First-principles data

cubic Cs₄CaMn₃Cl₁₂ (Im3̄m, No. 229) | r2SCAN+U+rVV10 shifted to the HSE06 gap | refractive index at long wavelengths: 1.75 | electronic permittivity: 3.06 | refractive index at 589 nm: 1.78 | Abbe number: 42 | onset of direct absorption at 1 per μm: 5.76 eV | calculated onset above band gap: 0.23 eV
Ba3MgSb2O9 (P63/mmc), at 300 K | r²SCAN | lattice thermal conductivity: 3.2 W/(m K) | isotopically pure lattice thermal conductivity: 3.3 W/(m K) | lattice thermal conductivity in 100 nm grains: 2.6 W/(m K) | lattice thermal diffusivity: 1.4 mm²/s | isochoric heat capacity: 2.33 MJ/(m³ K) | heat capacity weighted anharmonic linewidth percent of frequency: 2.2
Sc6SiS5 (C2/m) | r²SCAN | plasma frequency: 4.45 eV | rms Fermi velocity: 5.58 ×10⁵ m/s | resistivity times mean free path: 14.8 ×10⁻¹⁶ Ω m² | lowest plasma frequency: 4.15 eV | highest plasma frequency: 4.76 eV | resistivity times mean free path along best axis: 13.4 ×10⁻¹⁶ Ω m²
orthorhombic TiTaB₂ (Amm2, No. 38) | r²SCAN | resistivity times mean free path along worst axis: 17.5 ×10⁻¹⁶ Ω m²
CsLi2BrCl2 (Cmcm) | r²SCAN | r2SCAN gap without the coupling: 5.90 eV
monoclinic LiRu₃O₈ (P2₁/c, No. 14), Mössbauer signal from 99Ru nuclei | r²SCAN | mean isomer shift against Ru metal: 0.04 mm/s
Sr2HfO4 (P42/ncm), Ho on Hf's site | the study of a defect (r2SCAN, along one configuration coordinate) | width of the defect's emission band at half its height, at 300 K: 0.61 eV | defect's Huang-Rhys factor: 24.7
CsTl2BiBr6 (R3) | r2SCAN shifted to the HSE06 gap + spin-orbit coupling | onset of direct absorption at 1 per μm: 2.81 eV | calculated onset above band gap: 0.04 eV | onset of direct absorption at 10 per μm: 3.18 eV | direct absorption at 589 nm: 0.00 per μm | efficiency of an ideal solar cell 0.5 μm thick by direct absorption: 6.6 %
Ir4Al5 (P-1), on the lattice of Ag4Al5 | BEEF-vdW | density of states within about 0.2 eV of the Fermi level: 0.769 states/eV per atom
orthorhombic La₂AlSn (Amm2, No. 38) | r²SCAN | bulk modulus: 55 GPa
Cu2CoSnS4 (I-42m) | r²SCAN | distance to the next valence band of its spin: 0.16 eV
monoclinic C₁₂H₁₆Br₂N₂Na₂O₇S₂ (C2, No. 5), conduction electrons | r2SCAN + spin-orbit coupling (remark: The electrons are so heavy that they may hop rather than move in bands, which the calculation assumes) | Seebeck coefficient at 300 K (doping 1e+18 per cm³): -744 μV/K | Seebeck coefficient at 300 K (doping 1e+19 per cm³): -545 μV/K | Seebeck coefficient at 300 K (doping 1e+20 per cm³): -347 μV/K | Seebeck coefficient at 300 K (doping 1e+21 per cm³): -147 μV/K